{"compound": "skutterudite cobalt triarsenide", "system": "Se_As center, growth conditions giving the lowest defect formation energy", "method": "r²SCAN with HSE06 band edges", "remark": "further charges may be stable", "formation energy at the VBM for charge state +1 [eV]": 0.48, "formation energy at the VBM for charge state 0 [eV]": 1.07}
{"compound": "stannite CuZn₂InS₄", "system": "V_Zn center, growth conditions giving the lowest defect formation energy", "method": "r²SCAN with HSE06 band edges", "remark": "further charges may be stable", "formation energy at the VBM for charge state -2 [eV]": 3.07}
{"compound": "β-magnesium sulfate", "system": "V_O center, defect on 8d at 0.12, 0.07, 0.34, under the growth conditions where it forms most easily", "method": "r²SCAN with HSE06 band edges", "remark": "further charges may be stable", "formation energy at the VBM for charge state +2 [eV]": -3.04, "formation energy at the VBM for charge state +1 [eV]": -0.95, "formation energy at the VBM for charge state 0 [eV]": 0.78}
{"compound": "LaBiCu2O2S2", "space_group": "P4mm", "system": "Mg on La's site, in the growth that favours it most", "method": "r²SCAN with HSE06 band edges", "formation energy at the VBM for charge state 0 [eV]": 1.27, "formation energy at the VBM for charge state -1 [eV]": 1.29}
{"compound": "Cu2ZnSiTeS3", "space_group": "Cm", "system": "Si vacancy, in the growth that favours it most", "method": "r²SCAN with HSE06 band edges", "remark": "further charges may be stable", "formation energy at the VBM for charge state +2 [eV]": 2.64, "formation energy at the VBM for charge state +1 [eV]": 2.92, "formation energy at the VBM for charge state 0 [eV]": 3.49, "formation energy at the VBM for charge state -3 [eV]": 6.16, "formation energy at the VBM for charge state -4 [eV]": 8.15}
{"compound": "tetragonal ErBi₂O₄Cl", "space_group": "P4/mmm", "system": "V_Er center, growth conditions giving the lowest defect formation energy", "method": "r²SCAN with HSE06 band edges", "remark": "further charges may be stable", "formation energy at the VBM for charge state +3 [eV]": 4.97, "formation energy at the VBM for charge state +1 [eV]": 5.41, "formation energy at the VBM for charge state 0 [eV]": 6.37, "formation energy at the VBM for charge state -1 [eV]": 7.26, "formation energy at the VBM for charge state -2 [eV]": 7.68, "formation energy at the VBM for charge state -3 [eV]": 8.80}
{"compound": "monoclinic Sr₂AlGeP", "space_group": "P2₁/m", "system": "Ge_P center, growth conditions giving the lowest defect formation energy", "method": "r²SCAN+rVV10 with HSE06 band edges", "formation energy at the VBM for charge state +1 [eV]": 1.03, "formation energy at the VBM for charge state 0 [eV]": 0.89, "formation energy at the VBM for charge state -1 [eV]": 1.39}
{"compound": "tetragonal BeCdSn₂As₄", "space_group": "I4̄", "system": "V_Cd center, growth conditions giving the lowest defect formation energy", "method": "r²SCAN+rVV10 with HSE06 band edges", "remark": "further charges may be stable", "formation energy at the VBM for charge state +1 [eV]": 1.81, "formation energy at the VBM for charge state 0 [eV]": 2.00, "formation energy at the VBM for charge state -1 [eV]": 2.29, "formation energy at the VBM for charge state -2 [eV]": 2.46}
{"compound": "RbMoO3(IO3)", "space_group": "Pna21", "system": "N on O's site, site 4a at 0.06 0.52 0.97, in equilibrium with the phases into which the crystal would decompose", "method": "r²SCAN with HSE06 band edges", "remark": "further charges may be stable", "formation energy at the VBM for charge state +3 [eV]": 0.08, "formation energy at the VBM for charge state +2 [eV]": 2.17, "formation energy at the VBM for charge state +1 [eV]": 4.51, "formation energy at the VBM for charge state 0 [eV]": 5.92, "formation energy at the VBM for charge state -1 [eV]": 7.44}
{"compound": "half-Heusler LiAlGe", "system": "N_Ge center, growth conditions giving the lowest defect formation energy", "method": "r²SCAN with HSE06 band edges", "formation energy at the VBM for charge state +1 [eV]": 3.43, "formation energy at the VBM for charge state 0 [eV]": 3.71}
{"compound": "LaCuOS", "space_group": "P4/nmm", "system": "Pr on La's site, in the growth that favours it most", "method": "r²SCAN with HSE06 band edges", "formation energy at the VBM for charge state 0 [eV]": 0.00}
{"compound": "AgCuGa2Te2Se2", "space_group": "C2", "system": "V on Cu's site, in the growth that favours it most", "method": "r²SCAN+rVV10 with HSE06 band edges", "remark": "further charges may be stable", "formation energy at the VBM for charge state +2 [eV]": 0.58, "formation energy at the VBM for charge state +1 [eV]": 0.62}
{"compound": "Ca2Ta2O7", "space_group": "C2/m", "system": "N on O's site, site 2c at 0 0 0.5, in the growth that favours it most", "method": "r²SCAN with HSE06 band edges", "remark": "further charges may be stable", "formation energy at the VBM for charge state +2 [eV]": -0.96, "formation energy at the VBM for charge state +1 [eV]": 0.73, "formation energy at the VBM for charge state 0 [eV]": 2.34, "formation energy at the VBM for charge state -1 [eV]": 4.64}
{"compound": "zincblende magnesium telluride", "system": "I_Te center, growth conditions giving the lowest defect formation energy", "method": "r²SCAN+rVV10 with HSE06 band edges", "formation energy at the VBM for charge state +1 [eV]": -1.53, "formation energy at the VBM for charge state 0 [eV]": 1.58, "formation energy at the VBM for charge state -1 [eV]": 4.91, "formation energy at the VBM for charge state -2 [eV]": 8.90}
{"compound": "rhombohedral CdGa₄As₄Se", "space_group": "R3m", "system": "F_Se center, growth conditions giving the lowest defect formation energy", "method": "r²SCAN with HSE06 band edges", "remark": "further charges may be stable", "formation energy at the VBM for charge state +1 [eV]": -0.04, "formation energy at the VBM for charge state 0 [eV]": 0.73, "formation energy at the VBM for charge state -1 [eV]": 1.34}
{"compound": "YAlTeO6", "space_group": "P-31c", "system": "O vacancy, in the growth that favours it most", "method": "r²SCAN with HSE06 band edges", "remark": "further charges may be stable", "formation energy at the VBM for charge state +2 [eV]": -2.54, "formation energy at the VBM for charge state +1 [eV]": -0.34, "formation energy at the VBM for charge state 0 [eV]": 2.09}